| formula | method | remark | result |
|---|---|---|---|
| tetragonal AgInS₂(101) deposited on rhombohedral InSe(0001) | r2SCAN+rVV10 | - | ideal work of separation 0.236 J/m^2; shortest distance across the interface 3.18 Å; interface dipole barrier 0.211 eV |
| Pbca ZnSb(100) on R-3 BiI3(01-12) | r2SCAN+rVV10 | - | ideal work of separation 0.53 J/m^2; shortest distance across the interface 2.78 Å |
| trigonal MgBe₂N₂(0001) deposited on rhombohedral Sb₂Te₂Se(0001) | r2SCAN+rVV10 | - | ideal work of separation 0.352 J/m^2; shortest distance across the interface 3.01 Å; interface dipole barrier -0.265 eV |
| orthorhombic Cu₂GeTe₃(121) deposited on tetragonal TiSb₂(112) | r2SCAN+rVV10 | - | ideal work of separation 0.95 J/m^2; shortest distance across the interface 2.57 Å; work function of Cu₂GeTe₃ minus that of TiSb₂ 0.67 eV |
| P63/mmc MoS2(0001) on Cmc21 Si2N2O(100) | r2SCAN+rVV10 | - | ideal work of separation 0.25 J/m^2 |
| P-4m2 AlGaAs2(100) [zincblende (110)] on C2 BaTi2O5(10-1) | r2SCAN+rVV10 | - | ideal work of separation 1.30 J/m^2; shortest distance across the interface 1.81 Å; interface dipole barrier 0.94 eV |
| hexagonal Ta₄AlC₃(0001) deposited on orthorhombic Bi₂Al₄O₉(100) | r2SCAN+rVV10 | this method failed a lab check: work of separation | ideal work of separation 0.51 J/m^2 |
| rhombohedral CrI₃(0001) deposited on cubic Rb₂Te(111) | r2SCAN+rVV10 | - | ideal work of separation 0.22 J/m^2; shortest distance across the interface 3.57 Å; interface dipole barrier 1.64 eV |
| hexagonal Li₃As(0001) deposited on cubic GaP(110) | r2SCAN+rVV10 | - | ideal work of separation 0.627 J/m^2; shortest distance across the interface 2.31 Å; interface dipole barrier -1.86 eV |
| cubic Ni₃Si(111) deposited on tetragonal AgLaOS(102) | r2SCAN+rVV10 | this method failed a lab check: work of separation | ideal work of separation 1.53 J/m^2 |
| tetragonal IrO₂(100) deposited on hexagonal RhTe(101̄0) | r2SCAN+rVV10 | - | ideal work of separation 1.54 J/m^2; shortest distance across the interface 2.04 Å; work function of IrO₂ minus that of RhTe 1.54 eV |
| cubic Rh₂P(100) deposited on orthorhombic ZrSi(010) | r2SCAN+rVV10 | - | ideal work of separation 6.21 J/m^2; shortest distance across the interface 2.38 Å; work function of Rh₂P minus that of ZrSi 0.278 eV |
| tetragonal In(110) deposited on cubic NdSb(100) | r2SCAN+rVV10 | - | ideal work of separation 0.839 J/m^2; shortest distance across the interface 3.02 Å; work function of In minus that of NdSb 0.0651 eV |
| orthorhombic Si₂N₂O(010) deposited on hexagonal MoSe₂(0001) | r2SCAN+rVV10 | - | ideal work of separation 0.28 J/m^2; shortest distance across the interface 3.12 Å; interface dipole barrier 0.22 eV |
| R-3c Al6Ge5(10-11) on P63mc GaN(11-20) | r2SCAN+rVV10 | - | ideal work of separation 2.35 J/m^2; shortest distance across the interface 1.85 Å; interface dipole barrier 0.144 eV |
| P63/mmc Os(0001) on P6222 NbSi2(0001) | r2SCAN+rVV10 | - | ideal work of separation 5.64 J/m^2; shortest distance across the interface 2.42 Å; work function of Os minus that of NbSi₂ 1.35 eV |